First-principles data

r2SCAN meta-GGA run on Cr3V2Si (Cmcm) finished: cell volume (Z = 4) = 303.6 Å³, volume per atom = 12.65 Å³
SevenNet-0+D3(BJ) (machine-learned potential) run on C10H10Br6IN2P (C2/m) (remark: doubtful: it relaxed to a cell whose proportions differ from the given one's by over 8%) finished: cell volume = 924.5 Å³, number of formula units Z = 2
r2SCAN+D4 run on Ra2P2PoS5 (P-1) finished: cell volume (Z = 2) = 582.8 Å³
DFT-LDA run on MoNiAl2 (Fm-3m) finished: cell volume (Z = 4) = 205.2 Å³
r2SCAN+rVV10 run on TiOsP (Pnma) finished: cell volume = 165.4 Å³, number of atoms in the cell = 12
TPSS run on In2GaAlO6 (P-6m2) finished: cell volume = 114.5 Å³, number of atoms in the cell = 10
PET-MAD-S 1.6 (machine-learned potential) run on BaMgAg2Au (Imm2) finished: cell volume (Z = 2) = 247.1 Å³
PET-OMAD-S (machine-learned potential) run on platinum (Fm-3m) finished: cell volume (4 atoms) = 59.99 Å³, volume per atom = 15.00 Å³
PET-OMAD-S (machine-learned potential) run on ordered TaSi0.5Ge0.5 (P2/m) finished: cell volume = 63.82 Å³, number of atoms in the cell = 4
r2SCAN meta-GGA run on Nb6Zr6AlN15 (C2/m) finished: cell volume = 654.1 Å³, number of atoms in the cell = 56
r2SCAN meta-GGA run on Au3Li4K2 (I4/mmm) finished: cell volume = 436.5 Å³, number of formula units Z = 2
r2SCAN+U run on Mn2NiCl6 (P2/m) finished: cell volume = 401.8 Å³, number of formula units Z = 2, volume per atom = 22.32 Å³
r2SCAN meta-GGA run on W5SrGe3 (P-1) finished: cell volume (72 atoms) = 1398 Å³
r2SCAN+rVV10 run on Ba(OCN)I (Pnma) finished: cell volume = 463.8 Å³, number of formula units Z = 4
r2SCAN meta-GGA run on Zr15N16 (P-6m2) finished: cell volume (31 atoms) = 384.4 Å³
r2SCAN meta-GGA run on HfZrTi2N4 (P4/mmm) finished: cell volume = 86.38 Å³, number of formula units Z = 1
r2SCAN+U run on Co2Gd5O12 (P1) finished: cell volume (Z = 1) = 246.0 Å³, volume per atom = 12.95 Å³
HSE06 hybrid DFT run on ordered GaP0.5As0.375Sb0.125 (P3m1) finished: cell volume (16 atoms) = 357.3 Å³
r2SCAN meta-GGA run on Al7Ga2Li11 (R-3m) finished: cell volume (hexagonal axes, 60 atoms) = 937.2 Å³, volume per atom = 15.62 Å³
r2SCAN meta-GGA run on In2NbTi3C2 (P3m1) finished: cell volume = 121.3 Å³, number of formula units Z = 1
r2SCAN meta-GGA run on Sc6SiS4 (Cmcm) finished: cell volume = 820.6 Å³, number of formula units Z = 4
r2SCAN meta-GGA run on CaRh4O8 (R-3m) finished: cell volume (hexagonal axes) = 513.2 Å³, number of atoms in the cell = 39, volume per atom = 13.16 Å³
r2SCAN+U run on Co2Cs2O5 (I213) finished: cell volume (Z = 4) = 721.8 Å³
r2SCAN meta-GGA run on CrBa2O5 (C2/m) finished: cell volume (32 atoms) = 580.8 Å³, volume per atom = 18.15 Å³
DFT (PBEsol) run on fcc scandium(II) hydride finished: cell volume (Z = 4) = 105.7 Å³, volume per atom = 8.809 Å³
r2SCAN meta-GGA run on TlHg2K (P63/mmc) finished: cell volume (8 atoms) = 248.2 Å³, volume per atom = 31.03 Å³
r2SCAN meta-GGA run on AlPt4Sc2Ge (Amm2) finished: cell volume (16 atoms) = 264.0 Å³
DFT (PBEsol) run on BiLuO4 (P2/c) finished: cell volume = 150.2 Å³, number of formula units Z = 2
DFT (PBEsol) run on MgHgPbGeAs4 (C2) finished: cell volume = 433.8 Å³, number of formula units Z = 2
r2SCAN meta-GGA run on RuWSi (F-43m) finished: cell volume = 194.3 Å³, number of atoms in the cell = 12, volume per atom = 16.19 Å³
HSE06 hybrid DFT run on ScNi2Pb (Fm-3m) finished: cell volume = 250.4 Å³, number of atoms in the cell = 16
rVV10 run on PNO2F6 (C2/m) (remark: doubtful) finished: cell volume = 237.6 Å³, number of atoms in the cell = 20